First-principles data

[r2SCAN+U+rVV10] BeFe2Br8 (space group P1, no. 1): conventional cell volume = 327.7 Å³, number of formula units Z = 1
[HSE12s] BaAu2In2 (space group I4/mmm, no. 139): volume of the conventional unit cell (Z = 2) = 266.1 Å³
[PBEsol] HfSn2O6 (space group P-31m): volume of the conventional unit cell (Z = 1) = 108.9 Å³
[r²SCAN] Ti3As4 (space group Pnma): cell volume (28 atoms) = 516.2 Å³, volume per atom = 18.44 Å³